First-principles data

Ni5Sb2 / r2SCAN / ΔV/V on formation from the elements -19.6 % / energy of formation ΔE$_{f}$ -84.7 kJ/mol / energy relative to the lowest-energy decomposition products 13.3 kJ/mol / E-modulus 156 GPa / bulk modulus (K) 165 GPa / shear modulus G 58 GPa
Pt7Sb / r2SCAN / ΔV/V on formation from the elements -8.23 % / energy of formation ΔE$_{f}$ -76.00 kJ/mol / energy relative to the lowest-energy decomposition products 15.2 kJ/mol / E-modulus 103 GPa / bulk modulus (K) 240 GPa / shear modulus G 36 GPa
pure NiZn / r2SCAN / ΔV/V on formation from the elements -7.31 % / energy of formation ΔE$_{f}$ -49.0 kJ/mol / energy relative to the lowest-energy decomposition products -30 kJ/mol / E-modulus 187 GPa / bulk modulus (K) 170 GPa / shear modulus G 71 GPa
CuAl2 with Co on 2 of 8 Cu sites / r2SCAN / ΔV/V on formation from the elements -1.73 % / energy of formation ΔE$_{f}$ -0.2049 eV/atom / energy relative to the lowest-energy decomposition products 0.0472 eV/atom